DFT results

At the SG4 level, tetragonal HfSbSr [I4/mmm] shows a unit cell volume of 340.8 Å³, a number of formula units Z of 4 and a volume per atom of 28.40 Å³.
At the r2SCAN level, cubic FeK4Te3 [P213] shows a unit cell volume of 1242 Å³ and a number of atoms in the cell of 32.
According to PBEsol, monoclinic Cd3Hg2Mg2S8Zn [Pm] (remark: doubtful: it relaxed to a cell whose proportions differ from the given one's by over 8%) has a unit cell volume of 377.4 Å³ and a number of formula units Z of 1.
At the r2SCAN+rVV10 level, SnGe7S8 [Cm] shows a unit cell volume of 691.7 Å³ and a number of formula units Z of 2.
According to MACE-MPA-0 (machine-learned potential), rhombohedral Au2Br6LaRb [R3] has a unit cell volume (hexagonal axes, 30 atoms) of 1026 Å³ and a volume per atom of 34.21 Å³.
According to r2SCAN+rVV10, rhombohedral O14P2Sb3Sc [R-3m] has a unit cell volume (hexagonal axes) of 778.2 Å³ and a number of atoms in the cell of 60.
According to PET-OMat-S (machine-learned potential), trigonal ordered In0.5Ga0.5Sb [P3m1] has a unit cell volume (4 atoms) of 133.4 Å³.
At the r2SCAN+rVV10 level, orthorhombic AuKNa2S2 [Pnnm] shows a unit cell volume (Z = 2) of 281.6 Å³.